DFT results

orthorhombic Pd5CuAl6 [Cmmm, #65]
functional: r²SCAN
bulk modulus: 165 GPa

orthorhombic sodium magnesium trifluoride [Pnma, #62]
functional: r²SCANh
bulk modulus: 79 GPa
experimental value: bulk modulus = 75.7 GPa (orthorhombic perovskite, single crystal, 298 K, adiabatic)

tetragonal NbW2Mo4 [I4mm, #107]
functional: PET-OMat-S (machine-learned potential)
bulk modulus: 250 GPa

rhombohedral ThCdNAs [R-3m, #166]
functional: revPBE0+SOC
bulk modulus: 89 GPa